First-principles data

Ac<sub>3</sub>AlVS<sub>7</sub> (P6<sub>3</sub>) by DFT (r2SCAN) => electron occupation of the 3p subshell per aluminum atom 1.6, electron occupation of the 6d subshell per actinium atom 1.7, electron occupation of the 5f subshell per actinium atom 0.4, band center ε_5f − E<sub>VBM</sub> of occupied Ac states -2.86 eV, electron occupation of the 3d subshell per vanadium atom 3.8, band center ε_3d − E<sub>VBM</sub> of occupied V states -1.13 eV